Crystal; Space group; System; Functional; Remark; Result
(1 0 1)-oriented T′-Nd2CuO4 surface; I4/mmm, #139; top layer O, then Nd, from the bulk band edges; r2SCAN; 4f levels left out; valence band maximum below the vacuum level 4.85 eV
MgTi2Ga; I-4m2, #119; -; MACE-MPA-0 (machine-learned potential); -; bulk elastic modulus 94 GPa
In6P3AsSb2; P3m1, #156; -; r²SCAN+rVV10; -; calculated band gap 0.00 eV
B-Ta2O5; -; Pt_{Ta}; DD-RSH-CAM; further charges may be stable; "(−/2−) thermodynamic transition level above the valence band edge 4.01 eV; (−/2−) thermodynamic transition level below the conduction band edge 1.70 eV; (2−/3−) thermodynamic transition level above the valence band edge 4.43 eV; (2−/3−) thermodynamic transition level below the conduction band edge 1.28 eV"
ZrNiGe; P-62m; -; r2SCAN; -; "lattice parameter a 6.492 Å; c-axis length 3.840 Å; ρ_calc 7.909 g/cm3; mean nearest-neighbour distance 2.566 Å"
Na3Y(BO3)2; P21/c; -; r2SCAN; -; "yttrium 4d occupation number per atom 1.2; centroid of the occupied Y 4d PDOS (E_VBM = 0) -3.06 eV; boron 2p occupation number per atom 1.1; centroid of the occupied B 2p PDOS (E_VBM = 0) -4.13 eV; oxygen 2p occupation number per atom 5.0; centroid of the occupied O 2p PDOS (E_VBM = 0) -2.47 eV"
chalcopyrite-type BeSiP2; -; -; r2SCAN; -; "ε_inf 8.68; ε_ion 1.17; refractive index n 2.95; birefringence magnitude 0.018; R (below Eg) 0.243; electronic polarizability 11.5 Å³ per formula unit"
KLiICl; P3m1; -; r²SCAN+rVV10; -; "E_hull 92 meV per atom; cohesive energy of the solid 3.14 eV atom⁻¹; ρ_calc 2.65 g/cm3; DFT+SOC formation energy -1.810 eV atom⁻¹"
Ca2Pt4Ge3Sb; P-4m2, #115; -; r2SCAN; -; "Pt–Ge nearest-neighbor distance 2.44 Å; Pt–Sb nearest-neighbor distance 2.63 Å; Ca–Pt nearest-neighbor distance 3.30 Å"
ScZr4Ru5; P4/mmm, #123; -; r2SCAN; -; ρλ along the worst axis 23.7 ×10⁻¹⁶ Ω m²
In2SnBi2; C2/m, #12; -; r²SCAN+rVV10; -; "bare plasma frequency ωpl 7.96 eV; r.m.s. Fermi speed 12.2 ×10⁵ m/s; ρ0 × λ 9.89 ×10⁻¹⁶ Ω m²; minimum unscreened plasma frequency 7.72 eV; ωp,max 8.08 eV; resistivity–mean free path product along the best axis 9.64 ×10⁻¹⁶ Ω m²"
Y2PdZn16; R3m, #160; -; r2SCAN; -; "partial DOS of Y 4d states at EF per eV and Y atom 1.03; partial DOS of Pd 4d states at EF per eV and Pd atom 0.18; partial DOS of Zn 3d states at EF per eV and Zn atom 0.008"
La6CoSn2; Fm-3m, #225; -; r2SCAN; -; density of states at the Fermi level 0.63 per eV per atom
scheelite SrWO4; -; -; PBEsol; -; calculated band gap 4.44 eV
CuMgCr4Se8; F-43m, #216; -; r2SCAN; -; "copper 3d occupation number per atom 9.7; centroid of the occupied Cu 3d PDOS (EF = 0) -1.91 eV; chromium 3d occupation number per atom 4.7; centroid of the occupied Cr 3d PDOS (EF = 0) -2.07 eV; selenium 4p occupation number per atom 4.7; centroid of the occupied Se 4p PDOS (EF = 0) -2.84 eV"
InScCu4; F-43m, #216; -; MACE-MPA-0 (machine-learned potential); -; ΔHf -0.26 eV atom⁻¹
Cu2AlBS4; I-4; Ni on Cu's site, site 2c at 0 0.5 0.25; r²SCAN with HSE06 band edges; -; "ZPL position for hole capture by a center of charge -1 2.18 eV; lattice relaxation energy for hole capture by the -1 charge state 0.16 eV; average phonon energy ⟨ħω⟩ for hole trapping at a defect of charge -1 45 meV; lower bound on the Huang–Rhys factor S for hole capture in charge state -1 3.6; classical barrier ΔEb for non-radiative hole capture in the -1 charge state 6.21 eV; peak emission energy Eem for hole capture at charge -1 (if radiative) 2.02 eV"
MgZnTeSe; P3m1; -; HSE06; -; "calculated direct band gap 2.54 eV; calculated band gap including spin-orbit coupling 2.25 eV"
GdTi6Sn4; R-3m; (10-11) surface, ending in half a plane of Gd over TiSn; r2SCAN; -; "local magnetic moment of the topmost Gd atoms 7.14 μB; local magnetic moment of the topmost Ti atoms 1.34 μB"
Ti3Br7Cl; Cm; -; r²SCAN+U+rVV10; -; magnetization M 0.36 Bohr magnetons per atom
Ba2SrCu3F14; C2/c, #15; -; r2SCAN; -; bulk elastic modulus 67 GPa
YPd2In; Fm-3m; neutral Pd vacancy, Pd-rich; r2SCAN; -; "E_f (unrelaxed) 1.21 eV; total magnetic moment change ΔM 0.0 μB"
CsLi2ErI6; R-3, #148; -; r²SCAN+rVV10; 4f levels left out; "E_hull 30 meV per atom; ρ_calc 4.10 g/cm3; DFT+SOC formation energy -1.514 eV atom⁻¹"
Sc4ZnSnN2; P-6m2, #187; -; r2SCAN; -; "ε1 at 633 nm -1.5; imaginary part of the relative permittivity at 633 nm 12"